Simulation summary

Within DFT-r2SCAN, Ca2Au9Ga3 (C222) is found to have an energy above hull of 41 meV/atom, a cohesive energy of 3.55 eV/atom, a states at Fermi level of 0.28 per eV per atom, an unenhanced Sommerfeld coefficient of 9.4 mJ/(mol K²), a density of 12.97 g/cm³ and a formation energy with spin-orbit coupling of -0.446 eV/atom.
HgCd2S2Se (Imm2) was studied in DFT-r2SCAN, where its lowest optical phonon at the zone centre (negative if imaginary) equals 24.39 cm⁻¹, its mean linear thermal expansion coefficient at 300 K equals 1.917 10⁻⁶/K, its mean Grüneisen parameter at 300 K equals 0.224, its heat capacity at constant pressure at 300 K equals 141.60 J/(mol K) and its entropy at 298.15 K equals 250.38 J/(mol K).
Within PET-MAD, harmonic, at constant volume, on a structure that the potential relaxed and DFT didn't, orthorhombic Mg3VN2Se2 (Pca2_1) is found to have a harmonic heat capacity at 298 K by a learned potential of 165.6 J/(mol K).
hexagonal HoPtSn (P-62m) was studied in DFT-r2SCAN, where its isochoric heat capacity (50 K) equals 36.3 J/(mol K), its isochoric heat capacity (100 K) equals 60.3 J/(mol K), its isochoric heat capacity (200 K) equals 70.8 J/(mol K), its isochoric heat capacity (298 K) equals 72.9 J/(mol K), its isochoric heat capacity (600 K) equals 74.4 J/(mol K) and its isochoric heat capacity (1000 K) equals 74.7 J/(mol K).
Within PBEsol+DMFT, C40 vanadium disilicide (VSi2) is found to have an electronic heat capacity coefficient γ of 6.894 mJ/(mol K²). In the lab, it shows a Sommerfeld coefficient of 6.06 mJ/(mol K²) (low-temperature specific heat).
Within r2SCAN+U, monoclinic MnFeF5 (C2/c) is found to have an isochoric heat capacity (50 K) of 34.3 J/(mol K), an isochoric heat capacity (100 K) of 79.8 J/(mol K), an isochoric heat capacity (200 K) of 128.1 J/(mol K), an isochoric heat capacity (298 K) of 149.1 J/(mol K), an isochoric heat capacity (600 K) of 167.3 J/(mol K) and an isochoric heat capacity (1000 K) of 171.5 J/(mol K).
Within DFT-r2SCAN, monoclinic AuSe2 (P2_1/m) is found to have an energy above hull of 30 meV/atom, a cohesive energy of 2.88 eV/atom, a states at Fermi level of 0.04 per eV per atom, an unenhanced Sommerfeld coefficient of 0.30 mJ/(mol K²), a density of 8.18 g/cm³ and a formation energy with spin-orbit coupling of -0.057 eV/atom.
Nb5Fe (Cmmm) was studied in DFT-r2SCAN, where its energy above hull equals 60 meV/atom, its cohesive energy equals 6.09 eV/atom, its states at Fermi level equals 0.87 per eV per atom, its unenhanced Sommerfeld coefficient equals 12.30 mJ/(mol K²) and its density equals 8.52 g/cm³.